Calculated properties

formula; symmetry; functional; result
CrSnO4; I-4m2; MACE-MPA-0 (machine-learned potential); unit cell volume (Z = 2) 152.9 Å³
La2AgSi; P2_1/m, monoclinic; r²SCAN+rVV10; "unit cell volume 218.8 Å³; number of atoms in the cell 8"
YSc2P3; I4/mmm, tetragonal; vdW-DF-cx; unit cell volume (12 atoms) 236.6 Å³
Si; P21/m; GFN1-xTB (tight binding); "unit cell volume 226.5 Å³; number of atoms in the cell 10"
ZrTiSiGe; Pmmm, orthorhombic; PET-OMAD-S (machine-learned potential); "cell volume 65.85 Å³; number of atoms in the cell 4"
Ac3Te4; I-43d, cubic; DFT-r2SCAN; "conventional cell volume (Z = 4) 1002 Å³; volume per atom 35.80 Å³"
Ba2Re2O9; Pnma; DFT-r2SCAN; "volume of the conventional unit cell (Z = 4) 873.1 Å³; volume per atom 16.79 Å³"
Au2Cd2Pb; I4/mmm, tetragonal; DFT-r2SCAN; "unit-cell volume (10 atoms) 218.0 Å³; volume per atom 21.80 Å³"
Li3MnBi2; I-42d, tetragonal; r²SCAN+rVV10; "unit cell volume 570.5 Å³; number of atoms in the cell 24; volume per atom 23.77 Å³"
Cd4SeTe3; Cmmm, orthorhombic; DFT (LDA); "conventional cell volume 396.6 Å³; number of formula units Z 2"
Ga2Al2NAsP2; Pm, monoclinic; GFN1-xTB (tight binding); "volume of the conventional unit cell 158.1 Å³; number of atoms in the cell 8"
ZrTiN2; P4/mmm; DFT-r2SCAN; cell volume (4 atoms) 43.68 Å³
Na2CuBr4; C2/m, monoclinic; r²SCAN+U+rVV10; "unit cell volume 379.4 Å³; number of atoms in the cell 14"
KRu(SO4)2; R-3; DFT-r2SCAN; "volume of the conventional unit cell (hexagonal axes) 470.5 Å³; number of formula units Z 3"
Zr2RuPtBi2; I-42d, tetragonal; DFT-r2SCAN; unit cell volume (24 atoms) 537.6 Å³
Fe3Co2Ni7; C2, monoclinic; DFT-PBEsol; conventional cell volume (24 atoms) 253.9 Å³
ZrTe2; P6_3mc, hexagonal; r²SCAN+D3(BJ); volume of the conventional unit cell (Z = 2) 189.0 Å³
Sr5Zn2Ga5; C2/m; DFT-r2SCAN; "conventional cell volume (Z = 2) 677.3 Å³; volume per atom 28.22 Å³"
Rb2MoCl6; R-3m, rhombohedral; r²SCAN+U+rVV10; "unit cell volume (hexagonal axes) 731.4 Å³; number of atoms in the cell 27; volume per atom 27.09 Å³"
InTi2RuO5; Cmcm, orthorhombic; r²SCAN+U; unit cell volume (Z = 4) 453.6 Å³
BaMg6Au3; P2_1/m, monoclinic; DFT-r2SCAN; "unit-cell volume 470.0 Å³; number of atoms in the cell 20; volume per atom 23.50 Å³"
Cd4SnSiO8; C2/m; SevenNet-0 (machine-learned potential); "cell volume V 378.8 Å³; number of atoms in the cell 28"
ZrTiSn2Se2; P4mm; revTPSS; "cell volume (6 atoms) 124.9 Å³; volume per atom 20.82 Å³"
TiMoN2; Cc; DFT-PBE; unit cell volume (Z = 8) 317.8 Å³
SbTe4; P4/mcc, tetragonal; DFT-PBE; "unit cell volume 338.6 Å³; number of atoms in the cell 10; volume per atom 33.86 Å³"
CoNi2Ge2; Pbcm, orthorhombic; DFT-r2SCAN; "unit cell volume 246.4 Å³; number of atoms in the cell 20"
Zr4N3O; Cmmm, orthorhombic; MACE-MPA-0 (machine-learned potential); "volume of the unit cell 198.7 Å³; number of atoms in the cell 16"
Co3Ga2Ge2; C2/m, monoclinic; PET-OMat-S (machine-learned potential); unit cell volume (14 atoms) 187.7 Å³
K2PdS2; Immm; DFT-PBEsol; "volume of the unit cell 235.6 Å³; number of formula units Z 2"
Ti2NiAl8; P4/mmm, tetragonal; EAM (force field); "cell volume V 189.2 Å³; number of formula units Z 1"
Y4Pd3Al16; P4/mmm, tetragonal; DFT-r2SCAN; volume of the conventional unit cell (Z = 1) 422.5 Å³
KSmTe2; R-3m; r²SCAN+rVV10; unit cell volume (hexagonal axes, 12 atoms) 434.5 Å³